Calculated properties

CaZn<sub>4</sub> [I4/mmm]
functional: DFT (r2SCAN)
average formation energy E<sub>f</sub> for a vacancy set: 1.08 eV

MgPt<sub>7</sub>Sb<sub>2</sub>P<sub>2</sub> [I4/mmm]
functional: DFT (r2SCAN)
plasma frequency: 4.11 eV
r.m.s. Fermi speed: 5.07 ×10⁵ m/s
ρ<sub>0λ</sub> product: 17.2 ×10⁻¹⁶ Ω m²
lowest plasma frequency ω<sub>p</sub>: 3.29 eV
maximum plasma frequency: 4.47 eV
resistivity–mean free path product along the best axis: 14.8 ×10⁻¹⁶ Ω m²